Crystal, Method, Remark, P [GPa]
amorphous Si45H28N27 at 1.981 g/cm³, r2SCAN+rVV10, a learned potential made the glass, -1.6
"Si:H glass (32 at.% H, ρ = 1.842 g/cm³)", r2SCAN+rVV10, a learned potential made the glass; the alloy has partly unmixed, 0.4
amorphous B45N45C10 at 1.925 g/cm³, r2SCAN+rVV10, a learned potential made the glass, -1.5
"Si0.351C0.649:H glass (6 at.% H, ρ = 2.788 g/cm³)", r2SCAN+rVV10, a learned potential made the glass, -1.7
amorphous N54Si46 at 2.994 g/cm³, r2SCAN+rVV10, a learned potential made the glass, -2.0